According to DFT-r2SCAN, a bismuth atom occupying a strontium lattice site in double perovskite Sr₂AlTaO₆ in Fm3̄m (1-in-8 replacement) has an a-axis length of 7.798 Å, a mean dopant-site bond length (CN = 12) of 2.791 Å and a volumetric strain based on volume per atom of 0.434 %.

At the DFT-r2SCAN level, monoclinic scandium indium gallium nitride (Sc₂In₃GaN₆) in C2/m shows an a-axis length of 10.11 Å, a unit-cell parameter b of 4.557 Å and a c lattice constant of 6.432 Å.

According to DFT-r2SCAN, trigonal intermetallic MgYIr₂Ga₂ in P3̄m1 (under biaxial strain of +1% in the (0001) plane) has an a-axis length of 4.359 Å, a c lattice constant of 6.485 Å, a D_calc of 9.913 g/cm^3, a nearest-neighbor distance averaged over all atoms of 2.667 Å, a minimum first-shell coordination distance d_min of Ir of 2.528 Å and a longest center-to-vertex distance in the Ir coordination polyhedron of 2.777 Å.

According to DFT-HSE06, orthorhombic zirconium oxide (ZrO₂) in Pbcn has an a-axis length of 4.965 Å, a unit-cell parameter b of 5.728 Å, a c lattice constant of 5.234 Å, a D_calc of 5.498 g/cm^3, a nearest-neighbor distance averaged over all atoms of 2.045 Å and a minimum distance from Zr to any other atom of 2.045 Å. In the lab, ZrO2 (phase not stated) shows a density of 5.7 g/cm³ (298 K).